{"compound": "LiBeH3", "space_group": "R-3", "method": "r²SCAN", "density [g/cm3]": 0.74, "decomposition energy (negative if stable) [meV per atom]": 27, "atomization energy per atom [eV per atom]": 2.73}
{"compound": "NaScAl6", "space_group": "Fm-3m", "method": "PBEsol", "density [g/cm3]": 2.73, "electronic density of states at the Fermi level N(E_F) [per eV per atom]": 0.33}
{"compound": "karrooite (Ti2MgO5)", "method": "PBE", "theoretical E_g (direct) [eV]": 2.853, "measured": "band gap = 3.6 eV (298 K)"}
{"compound": "ZnNiLaSi2", "space_group": "I-4m2", "method": "phonons alone in PBEsol, at 300 K", "electron mean free path λ (300 K) [nm]": 10.8}
{"compound": "Ga3PTe3", "space_group": "C222_1", "method": "r²SCAN", "magnetization M [μB/atom]": 0.0}
{"compound": "Na2BaPb", "space_group": "Pmmn", "method": "r2SCAN+rVV10", "density [g/cm3]": 4.49, "decomposition energy (negative if stable) [meV per atom]": -9, "atomization energy per atom [eV per atom]": 2.31, "electronic density of states at the Fermi level N(E_F) [per eV per atom]": 0.03}
{"compound": "BiAgSr", "space_group": "P6_3/mmc", "method": "r²SCAN", "modulus of rigidity [GPa]": 25, "E [GPa]": 63}
{"compound": "Ru5Ce2B4", "space_group": "Fmmm", "system": "no spin", "method": "r²SCAN", "modulus of rigidity [GPa]": 78.3, "E [GPa]": 208}
{"compound": "Rh3SrAs", "space_group": "P4mm", "method": "PBEsol with the coupling to phonons", "electronic heat capacity coefficient γ_el [mJ/(mol K²)]": 14.46}
{"compound": "ZnCdCl4", "space_group": "I-4", "method": "r2SCAN+rVV10", "density [g/cm3]": 3.38, "decomposition energy (negative if stable) [meV per atom]": 59, "atomization energy per atom [eV per atom]": 2.74}
{"compound": "LaOs2Ga2B", "space_group": "P4/mmm", "method": "r²SCAN", "theoretical bandgap energy [eV]": 0.0}
{"compound": "BaZn", "space_group": "R-3m", "method": "LDA", "DOS within ~0.4 eV of E_F [states/eV per atom]": 0.805}